1. c-boron nitride, complex of sulfur on the nitrogen site and interstitial hydrogen: PBE0 binding energy (positive if they attract) (S_N(+1) + H_i(-1) → S_N–H_i(0)) 1.60 eV
2. monoclinic hafnium oxide, complex of fluorine on the oxygen site and strontium on the hafnium site: r²SCAN binding energy (positive if they attract) (F_O(+1) + Sr_Hf(-2) → F_O–Sr_Hf(-1)) 0.99 eV
3. wurtzite aluminum nitride (No. 186), complex of magnesium on the aluminum site and magnesium on the aluminum site: HSE binding energy (positive if they attract) (Fermi level at the valence band's top) 0.17 eV, binding energy (positive if they attract) (Fermi level at mid-gap) -0.62 eV, binding energy (positive if they attract) (Fermi level at the conduction band's bottom) -0.62 eV, binding energy (positive if they attract) (between neutral defects) 0.13 eV
4. beta-silicon nitride, complex of antisite silicon on the nitrogen sublattice and titanium on the silicon site: PBE0 (remark: some electrons of Si_N–Ti_Si(-3) may be the host's own) binding energy (positive if they attract) (Si_N(-1) + Ti_Si(-2) → Si_N–Ti_Si(-3)) -0.34 eV